First-principles data

DFT (r2SCAN) run on Y2Ir3Ge5 in Cmc21 finished: per-atom electron population of the occupied Y(4d) states = 2.2, Y 4d-band center vs. EF (occupied states) = -3.07 eV, per-atom electron population of the occupied Ir(5d) states = 8.1, Ir 5d-band center vs. EF (occupied states) = -3.00 eV, per-atom electron population of the occupied Ge(4s) states = 1.4, Ge 4s-band center vs. EF (occupied states) = -9.00 eV